Simulation summary

wurtzite HgTe in P63mc
functional: r2SCAN
energy per atom referenced to the P42/mnm structure: -40.07 meV per atom